{"compound": "C3H6N10O", "space_group": "#14", "method": "r2SCAN+rVV10", "shortest H–N bond length [angstrom]": 1.02, "shortest O–N bond length [angstrom]": 1.27, "shortest N–N distance [angstrom]": 1.29, "shortest C–N bond length [angstrom]": 1.33}
{"compound": "TiGe", "space_group": "Pnma", "method": "r2SCAN", "formation energy per atom [eV atom⁻¹]": -0.63}
{"compound": "CuTlCs2F6", "space_group": "#225", "method": "r2SCAN shifted to the HSE06 gap", "α at 589 nm (direct transitions only) [per μm]": 16, "theoretical maximum power conversion efficiency of a 0.5 μm thick solar cell from direct absorption [%]": 28.6}
{"compound": "Ni3RuSi2", "space_group": "#187", "method": "PET-OMat-S (machine-learned potential)", "lowest optical-branch frequency at the BZ center (negative for an imaginary mode) [1/cm]": -68.58}
{"compound": "Cs4ZnAs2", "space_group": "R-3m", "method": "LDA", "reciprocal of the direction-averaged inverse hole effective mass [m₀]": 0.908, "Voigt–Reuss–Hill shear modulus [GPa]": 6.43, "Hill-averaged Young's modulus [GPa]": 17.11, "C11 [GPa]": 26.63, "C12 [GPa]": 12.90, "C13 [GPa]": 9.24}
{"compound": "ZnPd2Zr", "space_group": "#139", "method": "HSE06", "V/N [Å^3/atom]": 16.1}
{"compound": "TiPtIn", "space_group": "P63/mmc", "method": "HSE06", "lowest optical-branch frequency at the BZ center (negative for an imaginary mode) [1/cm]": 56.59}
{"compound": "Cs3BaAs2O8", "space_group": "#12", "method": "HSE06", "computed band gap E_g [eV]": 2.43}
{"compound": "Fm-3m Li2O(111) on P63mc GaN(0001)B, fit 2", "method": "r2SCAN+rVV10 with HSE06 band edges", "valence band discontinuity ΔE_v (positive if higher in Li2O) [eV]": -0.392, "conduction band discontinuity ΔE_c (positive if higher in Li2O) [eV]": 3.08}
{"compound": "Co2B", "space_group": "#140", "system": "single aluminum impurity atom", "method": "r2SCAN", "remark": "it replaces Co", "dissolution enthalpy under solute-saturated conditions [eV]": 0.54, "solute relaxation volume [Å³ per solute atom]": 1.9}
{"compound": "InAlN2", "space_group": "Pna21", "system": "N vacancy, site 4a at 0.1 0.15 0.41", "method": "r2SCAN with HSE06 band edges", "zero-phonon transition energy for electron capture by the q = +2 defect [eV]": 2.10, "Franck-Condon shift d_FC for capture of an electron by a center of charge +2 [eV]": 0.76, "mean phonon energy E_ph for capture of an electron by the +2 charge state [meV]": 39, "Huang–Rhys factor S (lower bound, electron capture, q = +2)": 19.6, "classical barrier for electron capture by multiphonon emission at a center of charge +2 [eV]": 0.58, "vertical emission energy for radiative electron capture by the +2 state [eV]": 1.33}
{"compound": "Ga3Pt4MgSr2", "space_group": "#115", "system": "neutral Ga vacancy (8-fold site), 40-atom simulation cell, with respect to the elemental phases", "method": "r2SCAN", "ΔE_f [eV]": 1.81}
{"compound": "Bi5LaO9", "space_group": "#8", "method": "r2SCAN+rVV10", "b-axis hole mass m_h,b [m₀]": 1.3}
{"compound": "Ni3Zn2Si", "space_group": "Cmmm", "method": "r2SCAN", "hyperbolic spectral bandwidth Δ(ħω) [eV]": 0.00, "average imaginary part of the interband relative permittivity (800–2500 nm)": 18}
{"compound": "CaAs2O6", "space_group": "#162", "system": "temperature: 300", "method": "r2SCAN", "largest principal value of the r2SCAN BTE lattice thermal conductivity tensor at 300 K [W/(m K)]": 21.73, "Tr(κ_L)/3 of the isotopically pure material at 300 K (BTE, r2SCAN functional) [W/(m K)]": 17.24, "Γ_4ph/Γ_total of heat-carrying phonons at 300 K (r2SCAN, BTE) [%]": 3.4, "phonon mean-free-path at a normalised accumulated thermal conductivity of 0.5 at 300 K (Peierls–Boltzmann equation, r²SCAN) [nm]": 34.7, "lattice thermal conductivity along the a axis at 300 K from the Boltzmann transport equation with r2SCAN [W/(m K)]": 21.73, "b-axis lattice thermal conductivity at 300 K from the Boltzmann transport equation with r2SCAN [W/(m K)]": 21.73}
{"compound": "C15H11N5O", "space_group": "P-1", "method": "r2SCAN + spin-orbit coupling", "spin-orbit-induced spin splitting in the valence band [meV]": 0.00, "linear spin-splitting coefficient for holes [eV Å]": 0.00, "conduction band spin-splitting energy [meV]": 0.00, "conduction-band spin-splitting constant α [eV Å]": 0.00}